Calculated properties

rubidium lithium thallium selenide RbLiTlSe2 (C2/m, #12) | r²SCAN+rVV10 | mean Bader charge (Rb): 0.81 e | mean Bader charge (Li): 0.89 e | mean Bader charge (Tl): 0.49 e | mean Bader charge (Se): -1.10 e
Ac2CdZrO6 (P21/c) | DFT-r2SCAN | mean Bader charge (Cd): 1.28 e | mean Bader charge (Ac): 2.27 e | mean Bader charge (Zr): 2.60 e | mean Bader charge (O): -1.40 e
GdCrVO6 (Cc) | r²SCAN+U | mean Bader charge (Gd): 2.29 e | mean Bader charge (Cr): 2.08 e | mean Bader charge (V): 2.39 e | mean Bader charge (O): -1.13 e
radium calcium sulfide Ra4CaS5 (R-3m, #166) | r²SCAN+rVV10 | mean Bader charge (Ra): 1.48 e | mean Bader charge (Ca): 1.55 e | mean Bader charge (S): -1.50 e
CuInTeS (Cc, #9) | r²SCAN+rVV10 | mean Bader charge (Cu): 0.38 e | mean Bader charge (In): 1.04 e | mean Bader charge (Te): -0.52 e | mean Bader charge (S): -0.91 e
potassium palladium uranium oxide K2PdU3O12 (R-3m, #166) | DFT-r2SCAN | mean Bader charge (K): 0.93 e | mean Bader charge (Pd): 1.63 e | mean Bader charge (U): 3.02 e | mean Bader charge (O): -1.05 e
EuZnAsF (P4/nmm, #129) | DFT-r2SCAN | mean Bader charge (Eu): 1.58 e | mean Bader charge (Zn): 0.49 e | mean Bader charge (As): -1.22 e | mean Bader charge (F): -0.85 e
intermetallic Mg2Ag3Au4 (C2/m, #12) | DFT-r2SCAN | mean Bader charge (Mg): 1.63 e | mean Bader charge (Ag): -0.11 e | mean Bader charge (Au): -0.73 e
Mg2RhIrO6 (R3) | DFT-r2SCAN | mean Bader charge (Mg): 1.76 e | mean Bader charge (Rh): 1.47 e | mean Bader charge (Ir): 1.91 e | mean Bader charge (O): -1.15 e
strontium rhodium zinc silicide SrRhZnSi2 (I-4m2, #119) | DFT-r2SCAN | mean Bader charge (Sr): 1.36 e | mean Bader charge (Rh): -0.94 e | mean Bader charge (Zn): 0.12 e | mean Bader charge (Si): -0.26 e
hafnium telluride Hf5Te8 (C2/m, #12) | r²SCAN+rVV10 | mean Bader charge (Hf): 1.63 e | mean Bader charge (Te): -1.02 e
intermetallic TaNiIrPt (I-4m2, #119) | DFT-r2SCAN | mean Bader charge (Ta): 1.71 e | mean Bader charge (Ni): 0.01 e | mean Bader charge (Ir): -0.83 e | mean Bader charge (Pt): -0.89 e
C5H7Cl2N5 (Pnma, #62) | r²SCAN+rVV10 | mean Bader charge (C): 1.04 e | mean Bader charge (H): 0.43 e | mean Bader charge (N): -1.34 e | mean Bader charge (Cl): -0.77 e
intermetallic Co2RhGa3 (P4/mmm, #123) | DFT-r2SCAN | mean Bader charge (Co): -0.31 e | mean Bader charge (Rh): -0.69 e | mean Bader charge (Ga): 0.44 e
KCuFe(PO4)2 (P21/c, #14) | r²SCAN+U | mean Bader charge (K): 0.89 e | mean Bader charge (Cu): 1.26 e | mean Bader charge (Fe): 2.07 e | mean Bader charge (P): 3.88 e | mean Bader charge (O): -1.50 e
intermetallic Zr2Cu2Zn (P4/mbm, #127) | DFT-r2SCAN | mean Bader charge (Zr): 1.51 e | mean Bader charge (Cu): -1.25 e | mean Bader charge (Zn): -0.52 e
Sr6AgZn (I4/mmm) | DFT-r2SCAN | mean Bader charge (Sr): 0.59 e | mean Bader charge (Ag): -1.80 e | mean Bader charge (Zn): -1.75 e
SrPdBi (Pnma) | r²SCAN+rVV10 | mean Bader charge (Sr): 1.36 e | mean Bader charge (Pd): -0.82 e | mean Bader charge (Bi): -0.54 e
FrAuSiS3 (C2/m) | r²SCAN+rVV10 | mean Bader charge (Fr): 0.85 e | mean Bader charge (Au): 0.03 e | mean Bader charge (Si): 2.68 e | mean Bader charge (S): -1.19 e
C7H2F4N2O (P21/c, #14) | r²SCAN+rVV10 | mean Bader charge (C): 0.79 e | mean Bader charge (H): 0.54 e | mean Bader charge (O): -1.28 e | mean Bader charge (N): -1.33 e | mean Bader charge (F): -0.67 e
plutonium antimonide PuSb2 (Cmce, #64) | r²SCAN+rVV10 | mean Bader charge (Pu): 1.33 e | mean Bader charge (Sb): -0.67 e
C8H2Ni2O6 (R-3, #148) | r²SCAN+rVV10 | mean Bader charge (Ni): 1.35 e | mean Bader charge (H): 0.10 e | mean Bader charge (C): 0.56 e | mean Bader charge (O): -1.23 e
Pd3Au2Sn2 (R-3m) | DFT-r2SCAN | mean Bader charge (Pd): -0.33 e | mean Bader charge (Au): -0.31 e | mean Bader charge (Sn): 0.81 e
intermetallic TiTaIrPt (I-4m2, #119) | DFT-r2SCAN | mean Bader charge (Ti): 1.41 e | mean Bader charge (Ta): 1.26 e | mean Bader charge (Ir): -1.34 e | mean Bader charge (Pt): -1.33 e
C15H14ClN3O5 (P-1) | r²SCAN+rVV10 | mean Bader charge (C): 0.23 e | mean Bader charge (H): 0.20 e | mean Bader charge (O): -0.93 e | mean Bader charge (N): -0.44 e | mean Bader charge (Cl): -0.21 e
intermetallic Zr2RhCu (P21/m, #11) | DFT-r2SCAN | mean Bader charge (Zr): 1.51 e | mean Bader charge (Rh): -1.90 e | mean Bader charge (Cu): -1.12 e
Ba2ZnGe (P21/m) | DFT-r2SCAN | mean Bader charge (Ba): 1.14 e | mean Bader charge (Zn): -0.68 e | mean Bader charge (Ge): -1.59 e
C14H20CoN18S2 (P-1) | r²SCAN+rVV10 | mean Bader charge (Co): 1.40 e | mean Bader charge (C): 0.48 e | mean Bader charge (N): -0.57 e | mean Bader charge (H): 0.09 e | mean Bader charge (S): 0.18 e
HfGeSe6 (C2/m) | r²SCAN+rVV10 | mean Bader charge (Hf): 1.94 e | mean Bader charge (Ge): 0.59 e | mean Bader charge (Se): -0.42 e
neodymium selenide NdSe2 (P4/nmm, #129) | DFT-r2SCAN | mean Bader charge (Nd): 1.87 e | mean Bader charge (Se): -0.94 e
barium palladium silicide BaPd4Si4 (I4/m, #87) | DFT-r2SCAN | mean Bader charge (Ba): 1.35 e | mean Bader charge (Pd): -0.89 e | mean Bader charge (Si): 0.55 e
intermetallic ScZrFeRu (F-43m, #216) | DFT-r2SCAN | mean Bader charge (Sc): 1.47 e | mean Bader charge (Zr): 1.37 e | mean Bader charge (Fe): -1.01 e | mean Bader charge (Ru): -1.83 e